First-principles data

2H-molybdenum sulfide selenide was studied in optB86b-vdW, where its interlayer slip barrier per unit area equals 2.75 meV/Å^2 and its energy barrier for interlayer sliding at the more resistant gap if two exist equals 2.75 meV/Å^2. Within HSE06+SOC, electron transport in ThSiSe (I4/mmm, #139) is found to have a Seebeck coefficient S at T = 300 K and doping concentration 1e+18 cm⁻³ of 22 uV/K, a Seebeck coefficient S at T = 300 K and doping concentration 1e+19 cm⁻³ of 22 uV/K and a Seebeck coefficient S at T = 300 K and doping concentration 1e+21 cm⁻³ of -52 uV/K. Within DFT-r2SCAN, HfTaB3(111) (Cmcm, #63) is found to have a surface energy σ of 3.2 J/m². Within DFT-r2SCAN, CaRuGa4 (Pmma, #51) is found to have an average interband ε₂ between 800 and 2500 nm of 21. In on the Sn site (InSn) in NiAs-type SnCu (In doping level: 6.25%) was studied in DFT-r2SCAN, where its mean density of states in a window of roughly ±0.4 eV centred on E_F equals 0.278 states/eV per atom. Within DFT-r2SCAN, LaMg2NbN4 (Pmn21) is found to have a ⟨ħω_LO⟩ of 68 meV. Within r2SCAN+rVV10 with HSE06 band edges, the Si2CN4(100)/CdTe(100) heterojunction is found to have a valence band offset E_v(Si2CN4) − E_v(CdTe) of -1.94 eV and a conduction band offset E_c(Si2CN4) − E_c(CdTe) of 2.54 eV. Within DFT-r2SCAN, RbTe (Pbam) is found to have a volume of 40 A^3/atom. Within HISS, β-tungsten diphosphide(100) (6.3 Å thin film) is found to have a surface ionization potential of 5.3 eV. Within r2SCAN+U, FeAu3O6 (C2/m, #12) (at a temperature of 300 K) is found to have a κ_L of 17 W/m-K, a lattice thermal conductivity without isotope scattering of 17 W/m-K, a lattice thermal conductivity κ_L for 100 nm grains of 10 W/m-K, a thermal diffusivity due to phonons of 7.1 mm²/s, an isochoric volumetric heat capacity of 2.43 MJ/(m³ K) and an anharmonic linewidth/frequency (heat-capacity-weighted, %) of 1.0. Within HISS, FrRbAg2Te2 (P-3m1, #164) is found to have a lowest q = 0 optical phonon frequency ν_opt (minus sign if imaginary) of 34.07 cm^-1. Ba4O3 (R-3m) was studied in DFT-r2SCAN, where its interlayer slip barrier per unit area equals 0.37 meV/Å^2 and its energy barrier for interlayer sliding at the more resistant gap if two exist equals 0.37 meV/Å^2. KIO2Cl2 (Cmcm, #63) was studied in r2SCAN+rVV10, where its EFG V_zz (O) equals 15.7 ×10²¹ V/m², its asymmetry parameter η of the O EFG tensor equals 0.07, its absolute value of eQV_zz/h at the oxygen nucleus equals 9.74 MHz and its highest pure quadrupole resonance frequency of oxygen equals 2.92 MHz. AuSi2 (I4/mmm) was studied in DFT-HSE06 (remark: doubtful: it includes the strain energy of another functional's geometry), where its relative total energy (Pbca phase taken as zero) equals 442.1 meV atom⁻¹. Within r2SCAN+SOC, BaInGeF (P4/nmm, #129) (remark: The undoped crystal's own electrons and holes change the coefficient by 10 μV/K or more up to 10²⁰ per cm³ at 300 K, up to 10²¹ at 600 K and up to 10²¹ at 900 K, and the second set's often at heavier doping and lower temperature too. Those values, of which some even have their sign reversed, hang on the overlap, and on giving electrons and holes the same relaxation time. r2SCAN can close a real gap. HSE06 gives these bands no gap) is found to have a Seebeck coefficient S of the undoped material at 600 K of 7 uV/K and a Seebeck coefficient S of the undoped material at 900 K of 14 uV/K. Within DFT-r2SCAN, TaV5Sn2 (P-4m2, #115) is found to have a closest V–V contact distance of 2.46 Å, a d_NN(Ta–V) of 2.56 Å and a d_NN(V–Sn) of 2.78 Å. Within DFT-r2SCAN, CaCu2Zn3 (P6/mmm, #191) is found to have an E_f of -0.2 eV atom⁻¹. the CoSb/Si(110) contact was studied in r2SCAN with HSE06 band edges (remark: this method failed its lab check), where its Schottky barrier to the conduction band equals 0.55 eV and its Schottky barrier to the valence band equals 0.57 eV. YMnNi2 (R-3m, #166) was studied in DFT-r2SCAN, where its free-carrier plasma energy without interband screening equals 3.31 eV, its ħω of the lowest plasmon equals 13.10 eV, its localized surface plasmon resonance quality factor −ε_1/ε_2 at 633 nm equals 0.19, its percentage of solar radiation absorbed by an opaque slab equals 40 %, its luminous transmittance T_lum for a 10 nm thin film equals 24 % and its average interband ε₂ between 800 and 2500 nm equals 38. Ba8In8O19 (Cm) (temperature: 300) was studied in DFT-HSE06, where its component of the lattice thermal conductivity tensor along c at 300 K (DFT-HSE06, BTE) equals 1.78 W/m-K. SrHfO3 (Cmcm) (+1.5% biaxial strain in the (010) plane) was studied in DFT-r2SCAN, where its maximum first-shell bond length around hafnium equals 2.107 Å and its out-of-plane strain ε_⊥ for the (010) orientation equals -1.040 %. NaLiCdTe2 (P3m1, #156) was studied in r2SCAN+rVV10, where its E_f equals -0.9 eV atom⁻¹. A sulfur–molybdenum divacancy (VS–VMo) in molybdenite (molybdenum disulfide) (P63/mmc, #194) was studied in DFT-r2SCAN (remark: a lower state of v_Mo–v_S(-1) may be missing), where its E_b (V_Mo^{-} + V_S^{0} → (V_Mo–V_S)^{-}, > 0 is attractive) equals 2.10 eV. Rb4KH5 (R-3m, #166) was studied in DFT-r2SCAN, where its volume equals 26 A^3/atom. FeMoCl6 (P-31c, #163) was studied in r2SCAN+U+rVV10, where its E_hull equals 0.0 meV atom⁻¹ and its ρ equals 3.18 g/cm^3. amorphous Sb30Ge26Se44 was studied in r2SCAN with HSE06's shift (remark: a learned potential made the glass; this method failed a lab check: Tauc gap, between like materials), where its computed optical band gap (Tauc) equals 0.528 eV. Within DFT-HSE06, KNa2GaO3 (Pnma, #62) is found to have a computed direct gap E_g^dir of 4.31 eV and a computed E_g (with SOC) of 4.31 eV. PbNiC2O6 (R-3m) was studied in PBEsol+U, where its largest single-site spin moment (m_max) equals 1.764 μB. Within r2SCAN+rVV10, amorphous Al50Ti50 oxide (remark: a learned potential made the glass) is found to have a site-averaged Al Born charge of 3.15 e, a site-averaged O Born charge of -2.24 e and a site-averaged Ti Born charge of 4.69 e. Sc5MgZn6 (Immm, #71) was studied in DFT-r2SCAN, where its volume equals 18 A^3/atom. Within DFT-r2SCAN, the Re2P/GaN(0001) contact is found to have a specific interfacial energy of 1.87 J/m². Within DFT (LDA), Pd2Cd5Au (Cmmm, #65) is found to have a lowest q = 0 optical phonon frequency ν_opt (minus sign if imaginary) of 12.79 cm^-1.